r2SCAN+rVV10 predicts that an atomically thin sheet of trigonal MgMn₂O₈ (P3̄m1) (number of layers: 2) has an energy of cleavage of 0.36 J/m^2.